With r2SCAN meta-GGA, we obtain for Nd3MnAlS7 [#173] a mean Bader atomic volume of neodymium of 18.9 Å3, a mean Bader atomic volume of manganese of 10.9 Å3, a mean Bader atomic volume of aluminum of 4.9 Å3 and a mean Bader atomic volume of sulfur of 27.7 Å3.
Calculations on PrTi2Al20 [#227] with r2SCAN meta-GGA yield a mean Bader atomic volume of praseodymium of 20.4 Å3, a mean Bader atomic volume of titanium of 11.4 Å3 and a mean Bader atomic volume of aluminum of 17.4 Å3.